Calculated properties

an optimally tuned hybrid (PBE-based, with a spin-orbit correction) run on Zn2SnON2 (space group I-4m2) finished: calculated difference between the minimum direct gap and the fundamental gap with the optimally tuned hybrid functional = 0.00 eV
an optimally tuned hybrid (PBE-based, with a spin-orbit correction) run on LuAuO2 (space group R-3m) finished: calculated difference between the minimum direct gap and the fundamental gap with the optimally tuned hybrid functional = 0.00 eV